DFT results

crystal & space group & system & functional & lattice strain Δd/d$_{0}$ of the (0001) planes [%] \\
\hline
Ag$_{4}$Co$_{3}$IrTe$_{8}$ & R$\bar{3}$m & -1% (0001) biaxial strain & r2SCAN & 0.446 \\
Al$_{2}$CuPt$_{3}$ & P3m1 & +1.2% (0001) biaxial strain & r2SCAN & -0.975 \\
Ga2NP & R3m & -1.5% biaxial strain in the (0001) plane & r2SCAN & 0.717 \\
Ba$_{2}$CuFO$_{2}$ & R$\bar{3}$m & +1% (0001) biaxial strain & r2SCAN & -1.794 \\
Ag$_{3}$AuSeTe & R3 & -0.8% (0001) biaxial strain & HSE06 & 0.333 \\